Computed values

Q: What does r2SCAN+rVV10 give for cubic Ir(HF₂)₃ (Im3̄, no. 204)?
A: The net moment per formula unit is 0.00 μB.

Q: What does r2SCAN give for hexagonal Ag₂Cr₃Se₆Te (P6̄2m, no. 189) (remark: another spin order may be lower)?
A: The net moment is 7.15 μB/formula unit.

Q: What does r2SCAN+rVV10 give for triclinic CsAs₄O₆F (P1, no. 1)?
A: The total magnetization per formula unit is 0.00 μB.

Task: estimate the r2SCAN result for cubic Re₃Ni (Pm3̄m, no. 221).
Answer: net magnetic moment 0.00 μB/formula unit